Computed values

Calculations on Sc₃SiS₂ (#12) with r²SCAN+SOC yield a density of states within about 0.4 eV of the Fermi level of 0.307 states/eV per atom.
Calculations on a film, in (110) orientation, of AuPtCaSr (about 8 Å thick, with Ag for the outermost Au) with HSE06 yield a density of states within about 0.2 eV of the Fermi level of 0.273 states/eV per atom.
With HSE06, we obtain for IrCaTeO₆ (#163) a sizes of the largest moments within atomic spheres (Ir) of 0.49 μB and a sizes of the largest moments within atomic spheres (O) of 0.12 μB.
With MS-B86bl, we obtain for NbTi₃Ge₅Si₃ (#3) a density of states within about 0.4 eV of the Fermi level of 0.308 states/eV per atom.
Calculations on orthorhombic perovskite sodium antimonate with r2SCAN yield an electronic permittivity by r2SCAN of 3.89.
With r²SCAN+U+rVV10 shifted to the HSE06 gap, we obtain for VHgBr₂ (#13) a refractive index at 589 nm (along a) of 2.22, a refractive index at 589 nm (along c) of 2.50 and a refractive index at 589 nm (along b) of 2.52.
With r2SCAN, we obtain for Ru₂HgTlO₈ (#12) a hole mass (at 11° from a) of 1.3 m_e, a hole mass (along b) of 2.1 m_e and a hole mass (at 11° from the normal to the ab plane) of 6.7 m_e.
With r2SCAN, we obtain for Au₄Pd₃Y (#71) a calculated band gap with spin-orbit coupling of 0.00 eV.
Calculations on MnBiLi₃O₆ (#5) with r²SCAN+U shifted to the HSE06 gap yield a refractive index at 589 nm (perpendicular to the ab plane) of 2.06, a refractive index at 589 nm (along a) of 2.30 and a refractive index at 589 nm (along b) of 2.34.
With r2SCAN, we obtain for Al₂CuTi₂ (#107) a density of states within about 0.4 eV of the Fermi level of 0.649 states/eV per atom and a highest zone-centre vibration of the computed cell of 347.4 cm⁻¹.
Calculations on Sn₂GeTe₃ (#62) with r²SCAN+rVV10 yield a lattice thermal conductivity in its best direction at 300 K by the Boltzmann equation in r2SCAN of 1.59 W/(m K).
With r2SCAN, we obtain for Sn₃ZnV₁₂ (#47) a log moment slope with log volume of 2.36 and a hydrostatic bulk modulus of 119 GPa.
With r²SCAN+U, we obtain for PuPbNa₂I₈ (#10) a volume of 42.9 Å³ per atom.
With r2SCAN, we obtain for Cu2MnSiS4 (Pmn21) a nearest neighbours (Si–S) of 2.14 Å, a nearest neighbours (Cu–S) of 2.28 Å and a nearest neighbours (Mn–S) of 2.40 Å.
With r2SCAN, we obtain for PtNi₂Si (#123) a colour CIELAB (L*) of 85, a colour CIELAB (a*) of 0.00, a colour CIELAB (b*) of 4 and a colour CIELAB (C*) of 4.
With r²SCAN+rVV10, we obtain for Sr2Au2Sb (C2/m) a mean Bader basin volume (Sr) of 20.3 Å³, a mean Bader basin volume (Au) of 34.0 Å³ and a mean Bader basin volume (Sb) of 35.1 Å³.
With r²SCAN+rVV10, we obtain for Na₂RbCs₃As₂ (#156) a calculated least direct gap of 0.68 eV.
With r²SCAN+rVV10, we obtain for AuAg₂BaBr₈ (#2) a mean Bader basin volume (Ag) of 19.0 Å³, a mean Bader basin volume (Ba) of 28.7 Å³, a mean Bader basin volume (Au) of 23.9 Å³ and a mean Bader basin volume (Br) of 34.3 Å³.
Calculations on C₇H₁₄N₂O₄ (#2) with r²SCAN+rVV10 yield an electron density of states mass of 7.2 m_e, an effective density of conduction states at 300 K of 4.8e+20 per cm³, a distance to the next conduction band of 0.04 eV, a hole mass of 30 m_e, a hole density of states mass of 15 m_e and an effective density of valence states at 300 K of 1.5e+21 per cm³.
With r²SCAN + spin-orbit coupling, we obtain for electron transport in SnLa₂O₅ (#55) a highest power factor over relaxation time (300 K) of 3.5 ×10¹⁰ W/(m K² s), a highest power factor over relaxation time (600 K) of 12 ×10¹⁰ W/(m K² s) and a highest power factor over relaxation time (900 K) of 22 ×10¹⁰ W/(m K² s).
Calculations on Ti₂Mn₃LiO₁₀ (#1) with r²SCAN+U yield an electron mass (along [1−10]) of 4.6 m_e and an electron mass (along [111]) of 40 m_e.
With r²SCAN+rVV10, we obtain for a two-dimensional (2D) nanosheet of TaZr₃Se₇Te (#8) (1 layer) a cleavage energy of 0.32 J/m².
Calculations on holes in Ba2Sc2(B2O5)(BO3)2 (C2/c) with r²SCAN + spin-orbit coupling yield a highest power factor over relaxation time (300 K) of 9.8 ×10¹⁰ W/(m K² s), a highest power factor over relaxation time (600 K) of 14 ×10¹⁰ W/(m K² s) and a highest power factor over relaxation time (900 K) of 13 ×10¹⁰ W/(m K² s).
Calculations on melt-quenched amorphous Zr₀.₅₁Si₀.₁₅B₀.₂P₀.₁₄ with r2SCAN (remark: a learned potential made the glass; this method failed its lab check) yield a total thermal conductivity at 300 K of 3.74 W/(m K), an electronic thermal conductivity at 300 K of 3.25 W/(m K) and a vibrational thermal conductivity at 300 K of 0.49 W/(m K).
With r2SCAN, we obtain for Al₂In₃Zr₃ (#189) a reflectance (450 nm) of 46 %, a reflectance (550 nm) of 51 %, a reflectance (633 nm) of 50 % and a reflectance (650 nm) of 50 %.
With r2SCAN, we obtain for CaRuVO6 (P-31c) a mean spins with what they induce (Ru) of 3 μB.
Calculations on ZrInCuSe₃ (#63) with r2SCAN yield an elastic constant (C11) of 98.1 GPa, an elastic constant (C12) of 19.9 GPa, an elastic constant (C13) of 13.7 GPa, an elastic constant (C22) of 48.5 GPa, an elastic constant (C23) of 15.8 GPa and an elastic constant (C33) of 118 GPa.
With r2SCAN, we obtain for RuFeP₄ (#10) (at 600 K) a lattice thermal conductivity within one 100 nm grain (a) of 13 W/(m K), a lattice thermal conductivity within one 100 nm grain (b) of 17 W/(m K) and a lattice thermal conductivity within one 100 nm grain (c) of 13 W/(m K).
Calculations on Zn₂Ru₂LaC (#123) with r2SCAN yield a mean interband ε2 from 800 to 2500 nm of 30.
Calculations on SnZn₂SiN₄ (#82) with HSE06 yield a calculated least direct gap of 2.87 eV, a calculated band gap with spin-orbit coupling of 2.76 eV and a calculated least direct gap with spin-orbit coupling of 2.87 eV.
With r2SCAN, we obtain for Ga₅Cu₃Ba (#127) a net moment of 0.00 μB per atom.
With PET-OMat-S (machine-learned potential), we obtain for RhRuSrSi₂ (#119) a shear modulus (Hill average) of 66.36 GPa, a Young's modulus (Hill average) of 157.5 GPa, an elastic constant C11 of 217.9 GPa, an elastic constant C12 of 81.88 GPa, an elastic constant C13 of 40.37 GPa and an elastic constant C33 of 87.70 GPa.